First-principles data

When hexagonal FeGe is calculated with r2SCAN with spin-orbit coupling in second variation, the orbital magnetic moment of the most magnetic atom (r2SCAN) is 0.045 μB.
When the Mn-Os-Ir-Ga compound Mn₇OsIr₂Ga₂ (I4̄m2, tetragonal) is calculated with r2SCAN with spin-orbit coupling in second variation, the orbital magnetic moment of the most magnetic atom (r2SCAN) is 0.025 μB.